{"formula": "Sc12Co6Te", "sg": "Im-3", "xc": "r²SCAN", "unit-cell volume [Å³]": 729.6, "number of atoms in the cell": 38}
{"formula": "hexagonal ordered W0.5Mo0.5Se2", "sg": "P-6m2, no. 187", "xc": "MACE-MPA-0+D3(BJ) (machine-learned potential)", "volume of the unit cell [Å³]": 122.9, "number of atoms in the cell": 6}
{"formula": "rhombohedral Cs4HgP2", "sg": "R-3m, no. 166", "xc": "PBEsol+D3(BJ)", "unit-cell volume (hexagonal axes, 21 atoms) [Å³]": 833.0}
{"formula": "cubic TiV3N4", "sg": "Pm-3m, no. 221", "xc": "DFT-LDA", "conventional cell volume [Å³]": 67.74, "number of formula units Z": 1, "volume per atom [Å³]": 8.467}
{"formula": "O2-type LiCoO2", "xc": "r²SCAN", "volume of the unit cell (8 atoms) [Å³]": 64.08, "volume per atom [Å³]": 8.010}
{"formula": "trigonal Mg6SSe5", "sg": "P31m, no. 157", "xc": "PBEsol+D3(BJ)", "unit-cell volume (Z = 1) [Å³]": 303.1}
{"formula": "cubic ordered Sn0.5Si0.5O2", "sg": "F-43m, no. 216", "xc": "DFT-LDA", "cell volume V (24 atoms) [Å³]": 516.8}
{"formula": "orthorhombic Mo3Al", "sg": "Immm, no. 71", "xc": "DFT-LDA", "cell volume V [Å³]": 118.4, "number of formula units Z": 2}